{"formula": "SnNbSe2", "sg": "R-3m", "xc": "r2SCAN", "distance between the nearest niobium and selenium atoms [Å]": 2.60, "distance between the nearest tin and selenium atoms [Å]": 2.97}
{"formula": "Tl5AgBr2Cl4", "sg": "Amm2, No. 38", "xc": "r2SCAN+rVV10", "distance between the nearest silver and chlorine atoms [Å]": 2.55, "distance between the nearest thallium and chlorine atoms [Å]": 3.04, "distance between the nearest thallium and bromine atoms [Å]": 3.22}
{"formula": "Cm6HfO12", "sg": "R-3, No. 148", "xc": "r2SCAN", "distance between the nearest hafnium and oxygen atoms [Å]": 2.10, "d_NN(Cm–O) [Å]": 2.25}
{"formula": "Rh14ZnAl", "sg": "P4/mmm, No. 123", "xc": "r2SCAN", "shortest Rh–Rh distance [Å]": 2.67, "distance between the nearest rhodium and aluminum atoms [Å]": 2.68, "distance between the nearest rhodium and zinc atoms [Å]": 2.68}